r²SCAN gives trigonal CdHg$_{5}$Te$_{6}$ [P3m1] a lowest zone-center optical phonon frequency (negative if imaginary) of 14.62 cm-1.